Computed values

Crystal & Space group & System & Theory & Remark & Result \\
\hline
Cu$_2$Bi$_2$LaO$_4$Se$_2$ & No. 139 & - & r2SCAN+rVV10 & - & spectral reflectance R(λ) at 450 nm 23 %; spectral reflectance R(λ) at 550 nm 25 %; spectral reflectance R(λ) at 633 nm 24 %; spectral reflectance R(λ) at 650 nm 23 % \\
CrGa$_2$NiO$_6$ & No. 15 & - & r2SCAN+U & - & Ni a-axis RMS displacement at 298 K 0.071 Å; RMS atomic displacement (Ni, b axis, 298 K) 0.062 Å; r.m.s. amplitude of thermal vibration of Ni along the c-axis at T = 298 K 0.061 Å; Ga a-axis RMS displacement at 298 K 0.065 Å; RMS atomic displacement (Ga, b axis, 298 K) 0.067 Å; r.m.s. amplitude of thermal vibration of Ga along the c-axis at T = 298 K 0.063 Å \\
Al$_2$RhMg & No. 63 & - & r2SCAN & - & atomic volume 16.7 A^3/atom \\
Cr$_5$Si & No. 65 & - & r2SCAN & - & net spin moment 0.00 μ_B/atom \\
NbSbO4 & Pnna & - & r2SCAN & - & mean atoms-in-molecules (AIM) charge on Nb 2.89 e; mean atoms-in-molecules (AIM) charge on Sb 2.03 e; mean atoms-in-molecules (AIM) charge on O -1.23 e \\
AlMg$_{30}$CuO$_{32}$ & No. 123 & - & r2SCAN + SOC & - & spin splitting of the valence band 0.00 meV; linear-in-k valence-band spin-splitting parameter 0.00 eV Å; spin-orbit-induced spin splitting in the conduction band 0.00 meV; spin-splitting parameter α of the conduction band 0.00 eV Å \\
glassy Co$_{42}$Fe$_{38}$B$_{20}$ (at.%) & - & - & r2SCAN & a learned potential made the glass & material density 7.84 g/cc \\
InAu$_3$Sb$_2$ & No. 139 & - & r2SCAN & - & elastic modulus c$_{11}$ 111 GPa; elastic modulus c$_{12}$ 103 GPa; elastic modulus c$_{13}$ 45.3 GPa; elastic modulus c$_{33}$ 113 GPa; elastic modulus c$_{66}$ 62.3 GPa \\
In$_2$Pt$_8$Mg & No. 71 & - & r2SCAN & - & DOS at E$_F$ 0.73 per eV per atom \\
Ti$_3$Pb$_2$O$_8$ & No. 12 & point defect $\mathrm{Al_{Ti}}$ & r2SCAN+rVV10, against HSE06's band edges & - & distance of the deepest charge transition level from the closer band edge 0.33 eV; donor level below the CBM 2.68 eV; acceptor transition level relative to the valence band maximum 0.33 eV \\
Sn$_2$ZnSr & No. 11 & - & r2SCAN & - & elastic modulus c$_{11}$ 58.2 GPa; elastic modulus c$_{12}$ 36.6 GPa; elastic modulus c$_{13}$ 23.0 GPa; elastic modulus c$_{22}$ 75.4 GPa; elastic modulus c$_{23}$ 36.4 GPa; elastic modulus c$_{33}$ 101 GPa \\
Zr2PdCu & P4/mmm & - & r2SCAN & - & Fermi-level DOS projected onto Zr 4d orbitals (per eV per Zr atom) 1.35; Fermi-level DOS projected onto Pd 4d orbitals (per eV per Pd atom) 0.29; Fermi-level DOS projected onto Cu 3d orbitals (per eV per Cu atom) 0.19 \\
GaNi$_2$Hf$_2$Sb & No. 122 & - & r2SCAN + SOC & The undoped crystal's own electrons and holes change the coefficient by 10 μV/K or more up to 10¹⁹ per cm³ at 600 K and up to 10²⁰ at 900 K, and the second set's often at heavier doping and lower temperature too. Those values, of which some even have their sign reversed, hang on the gap, and on giving electrons and holes the same relaxation time. HSE06 gives these bands a gap of 0.50 eV & Seebeck coefficient S of the undoped material at 300 K -239 μV/K; Seebeck coefficient S of the undoped material at 600 K -148 μV/K; Seebeck coefficient S of the undoped material at 900 K -142 μV/K \\
Ga$_6$Pd$_7$Zr$_4$ & No. 229 & - & r2SCAN & - & compression modulus 150 GPa \\
U$_2$SrRb$_2$S$_7$ & No. 139 & - & r2SCAN+rVV10 & - & in-plane electron effective mass m*$_{ab}$ 4.7 m0 \\
GdCmV$_2$O$_8$ & No. 119 & - & r2SCAN & - & ΔE$_{hull}$ 1 meV/atom; E$_{coh}$ per atom 6.53 eV/atom; D$_{calc}$ 6.27 g/cc; total moment μ$_{tot}$ 0.00 μB per formula unit; formation enthalpy with spin-orbit coupling -3.204 eV/atom \\
Sn$_2$TiWS$_8$ & No. 12 & - & PBEsol+DMFT & - & largest paramagnetic-state d-shell local moment at long times 0.070 Bohr magnetons; largest instantaneous d-electron local moment 1.442 Bohr magnetons; quasiparticle mass renormalization 1.026 \\
PtNb$_6$Ta$_3$ & No. 11 & - & r2SCAN & - & Fermi-level DOS projected onto Ta 5d orbitals (per eV per Ta atom) 0.75; Fermi-level DOS projected onto Nb 4d orbitals (per eV per Nb atom) 0.80; Fermi-level DOS projected onto Pt 5d orbitals (per eV per Pt atom) 0.29 \\
IrFeO$_4$ & No. 109 & - & r2SCAN & - & max. atomic moment 3.63 Bohr magnetons; saturation magnetization 0.00 T; E(lowest non-FM order) − E(FM) -11 meV per magnetic atom \\
Pt$_4$La$_2$Ge$_3$As & No. 115 & - & r2SCAN & - & Im ε$_{inter}$ at ħω = 3 eV 9.5; Im ε$_{inter}$ at ħω = 5 eV 8.7 \\
Ga3Al5O12 & R3 & - & HSE06 & - & theoretical E$_g$ 6.38 eV \\
La4As3Se & I4/mmm & - & r2SCAN+rVV10 & - & unscreened plasma frequency 3.21 eV; RMS Fermi velocity 6.62 ×10⁵ m/s; ρ·λ 31.7 ×10⁻¹⁶ Ω m²; smallest principal plasma frequency 3.06 eV; max. plasma freq. 3.28 eV; best-axis ρλ 30.2 ×10⁻¹⁶ Ω m² \\
NbPb$_2$Na$_3$S$_6$ & No. 12 & - & r2SCAN & - & hole eff. mass (a direction) 0.19 m0; hole eff. mass (b direction) 0.24 m0; m$_h$* (⊥ ab plane) 3.0 m0 \\
BiSn$_3$Cu$_4$Ba$_2$ & No. 115 & +2% biaxial strain in the (100) plane & HISS & - & atomic volume 24.9 A^3/atom \\
BiAuCa$_2$ & No. 225 & -2.25% biaxial strain in the (001) plane, other dimensions held & SOGGA & - & theoretical E$_g$ 0.00 eV \\
a-MgSrO$_2$–WSe$_2$ monolayer interface & - & - & r2SCAN with hybrid band edges & a learned potential made the glass; this method failed its lab check & conduction band offset E$_c$(MgSrO$_2$) − E$_c$(WSe$_2$) 2.59 eV; valence band offset E$_v$(WSe$_2$) − E$_v$(MgSrO$_2$) 0.567 eV \\
Ta6WMo5 & Immm & (001) surface, 13.5 Å film & r2SCAN & - & D(E) averaged from about 0.2 eV below to about 0.2 eV above E$_F$ 0.792 states/eV per atom \\
YBS3O12 & C2/c & Si on B's site, in the growth that favours it most & r2SCAN with HSE06 band edges & - & formation energy E$_f$ of the defect with charge +1 for a Fermi level at the top of the valence band -1.39 eV; formation energy E$_f$ of the defect with charge 0 for a Fermi level at the top of the valence band 3.44 eV; formation energy E$_f$ of the defect with charge -1 for a Fermi level at the top of the valence band 6.98 eV \\
h-boron nitride & No. 194 & ($\mathrm{Mg_{B}}$–$\mathrm{Va_{B}}$) defect complex & r2SCAN & Mg_B–v_B(-2) may not be converged; Mg_B–v_B(-3) may not be converged; Mg_B–v_B can rearrange into a lower defect & ε(-2/-3) − E$_v$ 4.13 eV \\
Mg2Zr2Pt3 & R3m & - & r2SCAN & - & DOS at E$_F$ 0.12 per eV per atom \\
In$_2$Pd$_9$Zr & No. 123 & - & r2SCAN & - & ⟨V$_{Bader}$⟩(Zr) 12.3 Å3; ⟨V$_{Bader}$⟩(Pd) 16.7 Å3; ⟨V$_{Bader}$⟩(In) 14.8 Å3 \\
CaY3Mg4 & P4/mmm & - & r2SCAN & - & elastic modulus c$_{11}$ 88.2 GPa; elastic modulus c$_{12}$ -1.1 GPa; elastic modulus c$_{13}$ 31.3 GPa; elastic modulus c$_{33}$ 56.3 GPa; elastic modulus c$_{44}$ 40.8 GPa; elastic modulus c$_{66}$ 12.5 GPa \\